PET-OMat-S (machine-learned potential) gives CuInW2O8 (C2/c) a volume of the conventional unit cell of 587.2 Å³, a number of atoms in the cell of 48 and a volume per atom of 12.23 Å³. SevenNet-0 (machine-learned potential) predicts that rhombohedral CsO₃I (R3m, rhombohedral) has a volume of the conventional unit cell (hexagonal axes, 15 atoms) of 328.2 Å³ and a volume per atom of 21.88 Å³. r2SCAN predicts that 4H-ZnS (P63mc) has a unit cell volume (Z = 4) of 156.5 Å³ and a volume per atom of 19.56 Å³. r2SCAN predicts that La4PdTl12 (Im-3m) has a unit cell volume (34 atoms) of 943.2 Å³. PET-MAD-S 1.6 (machine-learned potential) gives cubic Sc₂O₃ a volume of the conventional unit cell (80 atoms) of 950.1 Å³ and a volume per atom of 11.88 Å³. LDA predicts that hexagonal CaMnO₃ (P6₃/mmc, hexagonal) (remark: not the ground state) has a cell volume V of 209.4 Å³, a number of formula units Z of 4 and a volume per atom of 10.47 Å³. LDA predicts that orthorhombic ZrAlSb₂ (Amm2, orthorhombic) has a volume of the unit cell of 175.0 Å³ and a number of atoms in the cell of 8. r2SCAN predicts that NaAu (Pm-3m) has a unit cell volume (2 atoms) of 41.43 Å³. MEAM (force field) predicts that L10 PtFe (P4/mmm, tetragonal) (remark: not the ground state) has a cell volume (2 atoms) of 26.67 Å³. HSE06 predicts that monoclinic Rb₂YScSeS₃ (Pm, monoclinic) has a cell volume V of 213.3 Å³ and a number of atoms in the cell of 8. PBEsol gives trigonal CrVHfN₃ (P3m1, trigonal) a cell volume V of 56.79 Å³ and a number of atoms in the cell of 6. r2SCAN predicts that tetragonal MnCoGe (P4/nmm, tetragonal) has a conventional cell volume of 82.26 Å³ and a number of formula units Z of 2.